{"compound": "Ta5Rh4Pd", "space_group": "P4/mmm", "system": "(110) surface, 8.0 Å film", "method": "r²SCAN+SOC", "mean density of states in a window of roughly ±0.2 eV centred on EF [states/eV per atom]": 0.942}
{"compound": "TlIn4S5Br", "space_group": "P21/m, no. 11", "method": "DFT-r2SCAN", "ΔE_hull [meV/atom]": 0.0, "cohesive energy [eV/atom]": 3.31, "ρ_calc [g/cm3]": 5.45, "DFT+SOC formation energy [eV/atom]": -0.772}
{"compound": "Cr3FeAl2", "space_group": "P4mm, no. 99", "method": "r²SCAN + SOC", "magnetocrystalline anisotropy energy per unit volume [MJ/m³]": -0.46, "magnetocrystalline energy [meV per magnetic atom]": -0.057, "spin magnetization μ₀M [T]": 0.26}
{"compound": "PdV2Se6", "space_group": "C2/m, no. 12", "method": "r²SCAN+rVV10", "imaginary part of the interband dielectric function at 0.5 eV": 9.4, "imaginary part of the interband dielectric function at 0.75 eV": 14, "imaginary part of the interband dielectric function at 1 eV": 16, "imaginary part of the interband dielectric function at 1.25 eV": 13, "imaginary part of the interband dielectric function at 1.5 eV": 13, "imaginary part of the interband dielectric function at 2 eV": 13}
{"compound": "Na4UO5", "space_group": "I4/m", "method": "DFT-r2SCAN", "averaged Na self-IFC [N/m]": 68, "averaged U self-IFC [N/m]": 661, "averaged O self-IFC [N/m]": 152}
{"compound": "LuBiK2F8", "space_group": "P4/mmm, no. 123", "method": "SevenNet-0 (machine-learned potential)", "formation enthalpy [eV/atom]": -3.13}
{"compound": "Tl3ZnBr5", "space_group": "I4/mcm", "method": "r²SCAN+rVV10", "ΔE_hull [meV/atom]": 0.0, "cohesive energy [eV/atom]": 2.79, "ρ_calc [g/cm3]": 6.48, "DFT+SOC formation energy [eV/atom]": -0.933}
{"compound": "HfSe3 (hafnium triselenide)", "space_group": "P21/m, no. 11", "method": "HSE06+D3(BJ)", "cell volume per atom [Å3/atom]": 22.3}